BiAsO (P21/m) by r²SCAN, with independent particles -> film's extinction coefficient k at 365 nm 2.39, film's refractive index n at 365 nm 3.19
Rb2NaHoF6 (I4/m), F vacancy, site 4e at 0 0 0.26 by r²SCAN with HSE06 band edges (remark: 4f levels left out) -> transition level above valence band (+1/0) 7.03 eV, transition level below conduction band (+1/0) 1.86 eV, transition level above valence band (0/-1) 8.52 eV, transition level below conduction band (0/-1) 0.37 eV
V8Al4CN3 (P-3m1, No. 164) by r²SCAN -> nearest neighbours (V–C) 2.00 Å, nearest neighbours (V–N) 2.00 Å, nearest neighbours (V–Al) 2.71 Å
cubic indium monophosphide (F-43m, No. 216), N interstitial defect (N_{i}) by r²SCAN+rVV10 with HSE06 band edges -> transition level above valence band (+1/0) 0.64 eV, transition level below conduction band (+1/0) 0.78 eV